1. Cu2MnInS4 (I-42m): r²SCAN CIE L* 50, CIELAB a* -2, color parameter b* -12, CIELAB chroma 13
2. Nb3BP (Cmcm): r²SCAN CIE L* 77, CIELAB a* 0.00, color parameter b* 3, CIELAB chroma 3
3. CaYRu4 (F-43m): r²SCAN CIE L* 88, CIELAB a* -2, color parameter b* 5, CIELAB chroma 5
4. Ru2RhGa3 (P4/mmm): r²SCAN CIE L* 69, CIELAB a* -1, color parameter b* -3, CIELAB chroma 3
5. CuHfSnS4 (Imma): r²SCAN CIE L* 62, CIELAB a* 6, color parameter b* 2, CIELAB chroma 7
6. ScCo2B2C (I4/mmm): r²SCAN CIE L* 81, CIELAB a* -2, color parameter b* 9, CIELAB chroma 10
7. Zr4TcZn3 (P4/mmm): r²SCAN CIE L* 79, CIELAB a* -1, color parameter b* 2, CIELAB chroma 3
8. CrB-type VB (Cmcm): r²SCAN CIE L* 75, CIELAB a* 5, color parameter b* 1, CIELAB chroma 5
9. Ca4In5Sn2 (P2/m): r²SCAN CIE L* 85, CIELAB a* 0.00, color parameter b* 3, CIELAB chroma 3
10. antiperovskite Mn3IrN (Pm-3m): r²SCAN CIE L* 78, CIELAB a* 0.00, CIELAB chroma 1
11. La3Ni2Ga3 (C2/m): r²SCAN CIE L* 79, CIELAB a* 1, color parameter b* 0.00, CIELAB chroma 1
12. SrCa4Sn15 (P4/mmm): r²SCAN CIE L* 94, CIELAB a* -1, color parameter b* 3, CIELAB chroma 3